Simulation summary

Crystal & Space group & Case & Functional & Remark & Result \\
\hline
NiSeO4·H2O & C2/c & - & r²SCAN+U & - & phonon entropy Sph(50 K) 9.0 J/(mol K); phonon entropy Sph(100 K) 34.2 J/(mol K); phonon entropy Sph(200 K) 90.9 J/(mol K); phonon entropy Sph(298 K) 139.5 J/(mol K); phonon entropy Sph(600 K) 252.0 J/(mol K); phonon entropy Sph(1000 K) 348.3 J/(mol K) \\
ScNi2Al & P63/mmc & - & PBEsol+DMFT & - & electronic specific-heat coefficient γ 8.240 mJ/(mol K²) \\
O₉P₃Zn & Cc & - & DFT-r2SCAN & - & heat capacity Cv at 50 K 39 J/(mol K); heat capacity Cv at 100 K 91 J/(mol K); heat capacity Cv at 200 K 166 J/(mol K); heat capacity Cv at 298 K 212 J/(mol K); heat capacity Cv at 600 K 278 J/(mol K); heat capacity Cv at 1000 K 306 J/(mol K) \\
MnNb & Pm3̄m & - & DFT-r2SCAN & - & crystal binding energy relative to isolated atoms 4.81 eV/atom; D(EF) 0.30 per eV per atom; Sommerfeld parameter γ from the bare DOS at EF 1.40 mJ/(mol K²); density ρ 8.64 g/cm³ \\
MgO₈Ru₂ & P1 & - & r²SCAN+rVV10 & - & heat capacity Cv at 50 K 57 J/(mol K); heat capacity Cv at 100 K 108 J/(mol K); heat capacity Cv at 200 K 169 J/(mol K); heat capacity Cv at 298 K 204 J/(mol K); heat capacity Cv at 600 K 249 J/(mol K); heat capacity Cv at 1000 K 264 J/(mol K) \\
Pu2Br8F & C2/m & - & r²SCAN+rVV10 & - & energy above the convex hull 177 meV per atom; crystal binding energy relative to isolated atoms 3.37 eV/atom; D(EF) 0.46 per eV per atom; Sommerfeld parameter γ from the bare DOS at EF 11.8 mJ/(mol K²); density ρ 4.87 g/cm³; formation energy with SOC -1.558 eV/atom \\
BaCu₂Se₃ & P2₁/m & - & DFT-r2SCAN & - & energy above the convex hull 50 meV per atom; crystal binding energy relative to isolated atoms 3.79 eV/atom; D(EF) 0.25 per eV per atom; Sommerfeld parameter γ from the bare DOS at EF 3.48 mJ/(mol K²); density ρ 5.83 g/cm³ \\
Co₈Ta₂TiW & P4̄m2 & pressurized to 2 GPa & PBEsol+DMFT & - & electronic specific-heat coefficient γ 78.19 mJ/(mol K²) \\
Al3GaN4 & P-43m & - & DFT-r2SCAN & - & average linear thermal expansion coefficient at 300 K 3.054 10⁻⁶/K; Grüneisen γ(300 K) 0.791; Cp(300 K) 124.32 J/(mol K); entropy at 298.15 K 89.92 J/(mol K) \\
La2Ga3 & Cmcm & - & DFT-r2SCAN & - & energy above the convex hull 0.0 meV per atom; crystal binding energy relative to isolated atoms 4.04 eV/atom; D(EF) 0.47 per eV per atom; Sommerfeld parameter γ from the bare DOS at EF 5.50 mJ/(mol K²); density ρ 6.31 g/cm³ \\
Au₃La₂Sn₄Zn & P4̄m2 & - & DFT-r2SCAN & - & energy above the convex hull 10 meV per atom; crystal binding energy relative to isolated atoms 3.89 eV/atom; D(EF) 0.28 per eV per atom; Sommerfeld parameter γ from the bare DOS at EF 6.6 mJ/(mol K²); density ρ 9.69 g/cm³; formation energy with SOC -0.642 eV/atom \\
SrCuO2 & P4/mmm & on the lattice of SrAgO2 & PBEsol+DMFT & - & electronic specific-heat coefficient γ 1.964 mJ/(mol K²) \\
Mn₄Ni₁₅Si & P4/mmm & - & DFT-r2SCAN & - & energy above the convex hull 3 meV per atom; crystal binding energy relative to isolated atoms 4.62 eV/atom; D(EF) 0.46 per eV per atom; Sommerfeld parameter γ from the bare DOS at EF 21.6 mJ/(mol K²); density ρ 8.50 g/cm³ \\
amorphous Si20Ge14Se50S16 & - & - & r²SCAN+rVV10 & a learned potential made the glass & lattice vibrational entropy at 300 K 4.14 k_B per atom; zero-point energy 39.0 meV per atom \\
Al₂Au₂Ba₃ & Immm & - & DFT-r2SCAN & - & energy above the convex hull 80 meV per atom; crystal binding energy relative to isolated atoms 3.41 eV/atom; D(EF) 0.64 per eV per atom; Sommerfeld parameter γ from the bare DOS at EF 10.57 mJ/(mol K²); density ρ 6.28 g/cm³; formation energy with SOC -0.544 eV/atom \\
Mg₃Se₂Te & Cc & - & r²SCAN+rVV10 & - & heat capacity Cv at 50 K 46.8 J/(mol K); heat capacity Cv at 100 K 88.2 J/(mol K); heat capacity Cv at 200 K 126.6 J/(mol K); heat capacity Cv at 298 K 138.6 J/(mol K); heat capacity Cv at 600 K 147.0 J/(mol K); heat capacity Cv at 1000 K 148.8 J/(mol K) \\
Be₄N₄Th & Cmmm & - & r²SCAN, harmonic & - & upper-to-lower edge frequency ratio of the lowest phonon band gap (r2SCAN, 1 if no gap) 1; E_ZPE (r2SCAN) 104.6 meV per atom; vib. entropy (298 K, r2SCAN) 104.4 J/(mol K) \\
Nb5B2P & I4/mcm & - & DFT-r2SCAN & - & energy above the convex hull 0.0 meV per atom; crystal binding energy relative to isolated atoms 6.84 eV/atom; D(EF) 0.21 per eV per atom; Sommerfeld parameter γ from the bare DOS at EF 4.00 mJ/(mol K²); density ρ 7.74 g/cm³ \\
Ba₆Br₂P₂S & C2/m & - & r²SCAN+rVV10 & - & energy above the convex hull 26 meV per atom; crystal binding energy relative to isolated atoms 4.17 eV/atom; D(EF) 0.43 per eV per atom; Sommerfeld parameter γ from the bare DOS at EF 11.2 mJ/(mol K²); density ρ 4.21 g/cm³ \\
CoLa₅ & C2/m & - & DFT-r2SCAN & - & energy above the convex hull 92 meV per atom; crystal binding energy relative to isolated atoms 4.01 eV/atom; D(EF) 1.01 per eV per atom; Sommerfeld parameter γ from the bare DOS at EF 14.28 mJ/(mol K²); density ρ 6.38 g/cm³ \\
Fe₄HfZr & F4̄3m & uniaxially strained by +2% along [001] & PBEsol+DMFT & - & electronic specific-heat coefficient γ 53.838 mJ/(mol K²) \\
hexagonal GaMnPt & - & - & DFT-r2SCAN & - & phonon entropy Sph(50 K) 15.0 J/(mol K); phonon entropy Sph(100 K) 42.9 J/(mol K); phonon entropy Sph(200 K) 85.2 J/(mol K); phonon entropy Sph(298 K) 113.1 J/(mol K); phonon entropy Sph(600 K) 164.1 J/(mol K); phonon entropy Sph(1000 K) 201.9 J/(mol K) \\
melt-quenched amorphous 33.6La₂O₃-19.1Ta₂O₅-32.1SiO₂-15.3HfO₂ (mol%) & - & - & r²SCAN+rVV10 & a learned potential made the glass & lattice vibrational entropy at 300 K 2.59 k_B per atom; zero-point energy 69.9 meV per atom \\
Mg2Ru5GaSi2 & P4/mbm & - & DFT-r2SCAN & - & energy above the convex hull 53 meV per atom; crystal binding energy relative to isolated atoms 5.07 eV/atom; D(EF) 0.58 per eV per atom; Sommerfeld parameter γ from the bare DOS at EF 13.7 mJ/(mol K²); density ρ 7.78 g/cm³ \\
AgCuGa2O4 & P-6m2 & - & r²SCAN, harmonic, at constant volume & - & harmonic heat capacity CV at 298 K (r2SCAN) 156.0 J/(mol K) \\
β-Sn & - & - & DFT-r2SCAN & - & specific heat (300 K) 0.219 J/g·K; electronic contribution to the heat capacity 0.3 J/(mol K) \\
Co₃FeV₂ & C2 & - & PBEsol+DMFT & - & electronic specific-heat coefficient γ 46.998 mJ/(mol K²) \\
NbS₂Se₄Sn₂ & P3m1 & - & PBEsol+DMFT & - & electronic specific-heat coefficient γ 12.456 mJ/(mol K²) \\
CaO₁₃P₃Sn₃ & P2₁/m & - & DFT-r2SCAN & - & energy above the convex hull 132 meV per atom; crystal binding energy relative to isolated atoms 5.14 eV/atom; D(EF) 0.05 per eV per atom; Sommerfeld parameter γ from the bare DOS at EF 2.4 mJ/(mol K²); density ρ 4.13 g/cm³; formation energy with SOC -2.185 eV/atom \\
MgN₂Zr & I4₁/amd & - & r²SCAN, quasi-harmonic to first order, at constant pressure, with the electrons' part, if any & - & r2SCAN-calculated heat capacity Cp at 300 K 78.0 J/(mol K) \\
CrPd₉V₂ & P4/mmm & - & DFT-r2SCAN & - & energy above the convex hull 0.0 meV per atom; crystal binding energy relative to isolated atoms 4.39 eV/atom; D(EF) 0.86 per eV per atom; Sommerfeld parameter γ from the bare DOS at EF 24.4 mJ/(mol K²); density ρ 10.49 g/cm³ \\
V5W4Pd & P4/mmm & - & DFT-r2SCAN & - & energy above the convex hull 44 meV per atom; crystal binding energy relative to isolated atoms 6.01 eV/atom; D(EF) 0.80 per eV per atom; Sommerfeld parameter γ from the bare DOS at EF 18.9 mJ/(mol K²); density ρ 12.58 g/cm³; formation energy with SOC -0.070 eV/atom \\